Calculated properties

DFT (LDA) predicts that Sc2GaN3 [#12] has a cell volume V (24 atoms) of 249.3 Å³ and a volume per atom of 10.39 Å³.
DFT-r2SCAN predicts that Li3Mg2TaO6 [#70] has a cell volume V (96 atoms) of 888.0 Å³.
DFT-r2SCAN gives HfRuGe [#189] a cell volume V (9 atoms) of 145.6 Å³ and a volume per atom of 16.18 Å³.
DFT-r2SCAN predicts that Hf4Cd2O [C2/m] has a cell volume V (14 atoms) of 260.4 Å³.